KAuH$_{2}$F$_{8}$ (space group C2/m) by DFT (r2SCAN) -> energy above hull 29 meV/atom, cohesive energy 2.98 eV/atom, density 3.74 g/cm³, formation energy with spin-orbit coupling -1.674 eV/atom
Sr$_{3}$V$_{2}$S$_{8}$ (space group R$\bar{3}$m) by DFT (r2SCAN) -> energy above hull 51 meV/atom, cohesive energy 4.53 eV/atom, density 3.25 g/cm³
CsHfHTe$_{2}$ (space group P2$_{1}$/m) by r2SCAN+rVV10 -> energy above hull 41 meV/atom, cohesive energy 3.91 eV/atom, density 5.99 g/cm³, formation energy with spin-orbit coupling -0.940 eV/atom
Pr$_{2}$Co$_{7}$B$_{3}$ (space group P6/mmm) by DFT (r2SCAN) -> energy above hull 96 meV/atom, density 8.32 g/cm³, net moment without 4f moments 5.36 μB per formula unit
CaNi$_{2}$O$_{3}$(O$_{2}$) (space group Pmmn) by DFT (r2SCAN) -> energy above hull 161 meV/atom, cohesive energy 4.59 eV/atom, density 3.86 g/cm³
Ag$_{3}$In(PO$_{4}$)$_{2}$ (space group C2/m) by DFT (r2SCAN) -> energy above hull 5 meV/atom, cohesive energy 4.56 eV/atom, density 5.90 g/cm³
Th(C$_{2}$O$_{4}$)$_{2}$·4H$_{2}$O (space group C2/c) by r2SCAN+rVV10 -> energy above hull 52 meV/atom, cohesive energy 5.10 eV/atom, density 3.17 g/cm³, formation energy with spin-orbit coupling -1.498 eV/atom
C$_{9}$H$_{11}$N$_{3}$O$_{2}$ (space group P$\bar{1}$) by r2SCAN+rVV10 -> energy above hull 165 meV/atom, cohesive energy 4.85 eV/atom, density 1.47 g/cm³
Zn$_{4}$TeSe$_{3}$ (space group P$\bar{4}$3m) by r2SCAN+rVV10 -> energy above hull 20 meV/atom, cohesive energy 2.90 eV/atom, density 5.46 g/cm³, formation energy with spin-orbit coupling -0.732 eV/atom
MnV$_{4}$Se$_{8}$ (space group F$\bar{4}$3m) by DFT (r2SCAN) -> energy above hull 0.0 meV/atom, cohesive energy 4.18 eV/atom, density 5.36 g/cm³
BP3N6 (space group P21/c) by DFT (r2SCAN) -> energy above hull 11 meV/atom, cohesive energy 5.11 eV/atom, density 3.26 g/cm³
hemisodium phosphate (Na(H$_{3}$PO$_{4}$)(H$_{2}$PO$_{4}$)) (space group P2$_{1}$/c) by DFT (r2SCAN) -> energy above hull 0.0 meV/atom, cohesive energy 4.42 eV/atom, density 2.11 g/cm³
cesium guanidinate (CH$_{4}$CsN$_{3}$) (space group Pnma) by r2SCAN+rVV10 -> energy above hull 0.0 meV/atom, cohesive energy 3.99 eV/atom, density 3.24 g/cm³
GdYS$_{3}$ (space group Pnma) by DFT (r2SCAN) -> energy above hull 5 meV/atom, cohesive energy 5.78 eV/atom, density 5.18 g/cm³
NiCo$_{2}$AsO$_{6}$ (space group R3) by r2SCAN+U -> energy above hull 41 meV/atom, density 6.07 g/cm³
lanthanum oxyselenide (La$_{2}$O$_{2}$Se) (space group P$\bar{3}$m1) by DFT (r2SCAN) -> energy above hull 0.0 meV/atom, cohesive energy 6.61 eV/atom, density 6.20 g/cm³
BaAgFeF$_{7}$ (space group Cc) by r2SCAN+U -> energy above hull 24 meV/atom, density 5.01 g/cm³
LiAc$_{2}$BiO$_{6}$ (space group P2$_{1}$/c) by DFT (r2SCAN) -> energy above hull 0.0 meV/atom, cohesive energy 5.36 eV/atom, density 8.86 g/cm³, formation energy with spin-orbit coupling -2.520 eV/atom
TlAg2AsS4 (space group I222) by DFT (r2SCAN) -> energy above hull 0.0 meV/atom, cohesive energy 3.05 eV/atom, density 5.42 g/cm³, formation energy with spin-orbit coupling -0.211 eV/atom
RbCaP3O9 (space group P-6c2, No. 188) by DFT (r2SCAN) -> energy above hull 0.0 meV/atom, cohesive energy 5.38 eV/atom, density 2.76 g/cm³
Ca$_{2}$AgScTe$_{4}$ (space group P2/m) by r2SCAN+rVV10 -> energy above hull 85 meV/atom, cohesive energy 4.07 eV/atom, density 5.32 g/cm³, formation energy with spin-orbit coupling -1.335 eV/atom
kyanite (Al$_{2}$SiO$_{5}$) by DFT (r2SCAN) -> energy above hull 0.0 meV/atom, cohesive energy 6.46 eV/atom, density 3.67 g/cm³ [measured: density = 3.68 g/cm³ (kyanite, mean specific gravity of gem material)]
AsSe2 (space group C2) by r2SCAN+rVV10 -> energy above hull 15 meV/atom, cohesive energy 2.92 eV/atom, density 4.87 g/cm³
CsAg$_{2}$SbCl$_{6}$ (space group R3) by r2SCAN+rVV10 -> energy above hull 57 meV/atom, cohesive energy 2.94 eV/atom, density 4.04 g/cm³, formation energy with spin-orbit coupling -1.154 eV/atom